Simulation summary

1. Bi2Te3 (space group R3m), holes: r2SCAN+SOC (remark: The undoped crystal's own electrons and holes change the coefficient by 10 μV/K or more up to 10¹⁸ per cm³ at 300 K, up to 10²⁰ at 600 K and up to 10²⁰ at 900 K, and the second set's often at heavier doping and lower temperature too. Those values, of which some even have their sign reversed, hang on the gap, and on giving electrons and holes the same relaxation time. r2SCAN usually makes a gap too narrow. HSE06 gives these bands a gap of 0.25 eV) maximum S²σ/τ at room temperature 19 ×10¹⁰ W/(m K² s), maximum S²σ/τ at 600 K 51 ×10¹⁰ W/(m K² s), maximum S²σ/τ at 900 K 77 ×10¹⁰ W/(m K² s)
2. Ba4TiSb4 (space group P42/nmc), interstitial Ba: r2SCAN+rVV10 with HSE06 band edges (remark: further charges may be stable) photoluminescence linewidth at room temperature for recombination of a conduction-band electron with the defect in charge state +2 0.24 eV